First-principles data

When BC₂Li₂ [I4/mmm, no. 139] is calculated with GGA-PBE, the unit-cell volume (Z = 2) is 99.44 Å³ and the volume per atom is 9.944 Å³.

When AuCu₄Dy [F-43m, no. 216] is calculated with r²SCAN, the unit-cell volume (Z = 4) is 350.4 Å³.

We ran r²SCAN on CuAu-ordered InGaSb2 [P-4m2] and found that its volume of the conventional unit cell (4 atoms) is 128.1 Å³.

We ran PET-OMat-S+D3(BJ) (machine-learned potential) on KLi2P [R3m] and found that its unit-cell volume (hexagonal axes, Z = 3) is 267.6 Å³.

When BaO₃Zr [Imma, no. 74] is calculated with GGA-PBEsol, the unit-cell volume (20 atoms) is 291.9 Å³ and the volume per atom is 14.59 Å³.

We ran revPBE+D3 on face-centered tetragonal In and found that its conventional cell volume is 51.38 Å³, its number of atoms in the cell is 2 and its volume per atom is 25.69 Å³.

We ran r²SCAN on AgS₄Sc₆ [Cmcm, no. 63] and found that its cell volume V (Z = 4) is 838.2 Å³.

We ran PET-MAD-S 1.6+D3(BJ) (machine-learned potential) on AsCaHg [P-1, no. 2] and found that its unit-cell volume (Z = 2) is 149.8 Å³.

We ran r²SCAN on SnTe2 [Pa-3] and found that its conventional cell volume is 440.0 Å³ and its number of formula units Z is 4.

We ran r²SCAN+rVV10 on layered perovskite F₄MnRb₂ and found that its volume of the conventional unit cell (Z = 2) is 242.3 Å³.

We ran vdW-DF3-opt2 on enargite-type Cu₃PS₄ and found that its volume of the conventional unit cell (Z = 2) is 276.2 Å³.

We ran GGA-PBEsol on CrHfN₂ [P3m1, no. 156] and found that its volume of the conventional unit cell is 49.22 Å³ and its number of atoms in the cell is 4.

We ran r²SCAN-L on AlGeNi₂ [P4/mmm, no. 123] and found that its conventional cell volume (4 atoms) is 48.33 Å³ and its volume per atom is 12.08 Å³.

We ran SevenNet-0 (machine-learned potential) on O₃TiY [R-3c, no. 167] and found that its conventional cell volume (hexagonal axes) is 354.8 Å³ and its number of atoms in the cell is 30.

When CoLi₂MnO₄ [I-4m2, no. 119] is calculated with PW91, the unit cell volume (Z = 2) is 136.0 Å³ and the volume per atom is 8.501 Å³.

We ran r²SCAN on LaZn2Al4 [Cmmm] and found that its cell volume V (14 atoms) is 262.6 Å³.